Calculated properties

According to r2SCAN+rVV10, Cs2KAs in P63/mmc has a Debye velocity vD of 1.54 km s⁻¹, a maximum sound velocity over all directions of 2.61 km s⁻¹, a minimum sound velocity over all directions of 1.29 km s⁻¹, a polycrystalline acoustic impedance of 9.2 MRayl and a Cahill minimum thermal conductivity κ_min at 300 K of 0.24 W/(m·K).

According to r2SCAN, NaReO4 in I41/a has a Debye velocity vD of 1.90 km s⁻¹, a maximum sound velocity over all directions of 3.22 km s⁻¹, a minimum sound velocity over all directions of 1.59 km s⁻¹, a polycrystalline acoustic impedance of 17.2 MRayl and a Cahill minimum thermal conductivity κ_min at 300 K of 0.61 W/(m·K).

According to r2SCAN+rVV10, Li2HgSn in Fm-3m (remark: metallic, and in good metals electrons carry most of the heat) has a Debye velocity vD of 1.35 km s⁻¹, a maximum sound velocity over all directions of 3.55 km s⁻¹, a minimum sound velocity over all directions of 0.55 km s⁻¹, a polycrystalline acoustic impedance of 21.8 MRayl and a Cahill minimum thermal conductivity κ_min at 300 K of 0.44 W/(m·K).

According to r2SCAN, Si3P2 in C2/m has a Debye velocity vD of 3.21 km s⁻¹, a maximum sound velocity over all directions of 8.61 km s⁻¹, a minimum sound velocity over all directions of 1.90 km s⁻¹, a polycrystalline acoustic impedance of 12.7 MRayl and a Cahill minimum thermal conductivity κ_min at 300 K of 0.79 W/(m·K).

At the r2SCAN level, Ba7Sr in Im-3m (remark: metallic, and in good metals electrons carry most of the heat) shows a Debye velocity vD of 1.44 km s⁻¹, a maximum sound velocity over all directions of 2.49 km s⁻¹, a minimum sound velocity over all directions of 0.96 km s⁻¹, a polycrystalline acoustic impedance of 7.6 MRayl and a Cahill minimum thermal conductivity κ_min at 300 K of 0.17 W/(m·K).

At the r2SCAN+rVV10 level, CsCdAs in P63/mmc shows a Debye velocity vD of 2.08 km s⁻¹, a maximum sound velocity over all directions of 3.83 km s⁻¹, a minimum sound velocity over all directions of 1.64 km s⁻¹, a polycrystalline acoustic impedance of 16.8 MRayl and a Cahill minimum thermal conductivity κ_min at 300 K of 0.36 W/(m·K).

At the r2SCAN level, rutile-type zirconia in P42/mnm shows a Debye velocity vD of 4.71 km s⁻¹, a maximum sound velocity over all directions of 9.39 km s⁻¹, a minimum sound velocity over all directions of 2.69 km s⁻¹, a polycrystalline acoustic impedance of 42.8 MRayl and a Cahill minimum thermal conductivity κ_min at 300 K of 1.30 W/(m·K).

According to PBE, PaUTi in P63/mmc (remark: metallic, and in good metals electrons carry most of the heat) has a Debye velocity vD of 2.80 km s⁻¹, a maximum sound velocity over all directions of 4.57 km s⁻¹, a minimum sound velocity over all directions of 2.17 km s⁻¹, a polycrystalline acoustic impedance of 58.4 MRayl and a Cahill minimum thermal conductivity κ_min at 300 K of 0.65 W/(m·K).

At the r2SCAN+rVV10 level, LaPaN2Se in Amm2 shows a Debye velocity vD of 2.60 km s⁻¹, a maximum sound velocity over all directions of 5.42 km s⁻¹, a minimum sound velocity over all directions of 1.49 km s⁻¹, a polycrystalline acoustic impedance of 35.1 MRayl and a Cahill minimum thermal conductivity κ_min at 300 K of 0.65 W/(m·K).

According to r2SCAN+rVV10, KInTe2 in I4/mcm has a Debye velocity vD of 1.84 km s⁻¹, a maximum sound velocity over all directions of 3.49 km s⁻¹, a minimum sound velocity over all directions of 1.49 km s⁻¹, a polycrystalline acoustic impedance of 14.2 MRayl and a Cahill minimum thermal conductivity κ_min at 300 K of 0.32 W/(m·K).

At the PBE level, Li3Mg2Zr2B2 in P-6m2 (remark: metallic, and in good metals electrons carry most of the heat) shows a Debye velocity vD of 3.17 km s⁻¹, a maximum sound velocity over all directions of 7.37 km s⁻¹, a minimum sound velocity over all directions of 1.93 km s⁻¹, a polycrystalline acoustic impedance of 14.9 MRayl and a Cahill minimum thermal conductivity κ_min at 300 K of 0.85 W/(m·K).